Computed values

SrNp$_{4}$O$_{12}$ in C2/m was studied in r²SCAN+U, where its unit cell volume (34 atoms) equals 584.1 Å³ and its volume per atom equals 17.18 Å³.
ordered Sn$_{0.75}$Si$_{0.25}$C in P-43m was studied in GGA-PBE, where its conventional cell volume equals 120.1 Å³ and its number of atoms in the cell equals 8.
Cd$_{5}$Se$_{4}$Te in I4/mmm was studied in GGA-PBEsol, where its conventional cell volume equals 465.5 Å³, its number of formula units Z equals 2 and its volume per atom equals 23.27 Å³.
Within GGA-PBE, AuCu3-type LaPd$_{3}$ is found to have a volume of the unit cell (Z = 1) of 76.04 Å³.
Within PET-OMat-S (machine-learned potential), Ag$_{2}$Al in Pmmn is found to have a unit cell volume (Z = 2) of 103.0 Å³ and a volume per atom of 17.17 Å³.
NbW$_{3}$ in P4$_{2}$/mmc was studied in HSEsol+SOC, where its volume of the unit cell (Z = 2) equals 129.6 Å³ and its volume per atom equals 16.21 Å³.
Within LDA, GeSeO in P31 is found to have a volume of the unit cell of 178.8 Å³ and a number of atoms in the cell of 9.
Within r²SCAN, ordered In$_{0.4}$Al$_{0.6}$As$_{0.8}$P$_{0.2}$ in R3m is found to have a cell volume (hexagonal axes) of 734.7 Å³, a number of atoms in the cell of 30 and a volume per atom of 24.49 Å³.
Pd$_{4}$InSn$_{2}$Sb in Pmm2 was studied in r²SCAN, where its volume of the conventional unit cell equals 152.4 Å³ and its number of formula units Z equals 1.
TaRhNi$_{2}$ in I-4m2 was studied in r²SCAN, where its cell volume V equals 103.7 Å³ and its number of atoms in the cell equals 8.
SrRh2SiAs in I4mm was studied in r²SCAN, where its conventional cell volume (10 atoms) equals 184.6 Å³ and its volume per atom equals 18.46 Å³.
Within r²SCAN+rVV10, ordered BeGe$_{0.5}$Si$_{0.5}$N$_{2}$ in I-4 is found to have a unit cell volume (16 atoms) of 139.8 Å³ and a volume per atom of 8.740 Å³.
Within GFN1-xTB (tight binding), GaAl$_{3}$P$_{2}$As$_{2}$ in Amm2 is found to have a unit cell volume of 348.8 Å³ and a number of formula units Z of 2.
Within PET-MAD-S 1.6 (machine-learned potential), orthorhombic perovskite potassium niobate is found to have a cell volume V of 131.1 Å³, a number of formula units Z of 2 and a volume per atom of 13.11 Å³.
LaBi$_{2}$O$_{4}$Br in P4/mmm was studied in vdW-DF-cx, where its unit cell volume equals 146.9 Å³ and its number of formula units Z equals 1.
K$_{3}$NaOs$_{2}$O$_{9}$ in P6$_{3}$/mmc was studied in r²SCAN, where its volume of the conventional unit cell (Z = 2) equals 441.9 Å³.
Within SevenNet-l3i5 (machine-learned potential), Pt3S4 in Pm-3n is found to have a volume of the conventional unit cell of 286.8 Å³ and a number of formula units Z of 2.
Sr3Au2Sn in P4/mmm was studied in GGA-PBEsol, where its unit-cell volume equals 168.6 Å³, its number of formula units Z equals 1 and its volume per atom equals 28.10 Å³.
tetragonal Bi$_{2}$Pd was studied in PBE+D3(BJ), where its cell volume V equals 144.1 Å³ and its number of atoms in the cell equals 6.
Within GGA-PBE, EuMg$_{2}$Sb$_{2}$ in P-3m1 is found to have a conventional cell volume (5 atoms) of 147.9 Å³.
Within mBEEF, VW$_{2}$Mo$_{5}$ in I4/mmm is found to have a conventional cell volume (Z = 2) of 241.8 Å³.
VW$_{6}$O$_{12}$ in R3 was studied in r²SCANh, where its cell volume V (hexagonal axes) equals 730.2 Å³ and its number of formula units Z equals 3.
Within CHGNet 0.3.0 (machine-learned potential), RuFe$_{2}$Ni in P4/mmm is found to have a cell volume of 48.88 Å³ and a number of atoms in the cell of 4.
Within GGA-PBEsol, W$_{2}$Mo$_{3}$ in C2/m is found to have a conventional cell volume of 154.4 Å³, a number of formula units Z of 2 and a volume per atom of 15.44 Å³.